Compound  Space group  Case  Method  Lowest optical phonon at the zone centre (negative if imaginary) [cm⁻¹]  Mean electronic relative permittivity  Long-wavelength refractive index (mean over directions)
SrMgAsO4F  C2/c  in the unit cell of CaMgAsO4F  GGA-PBEsol  42.99  3.035  1.742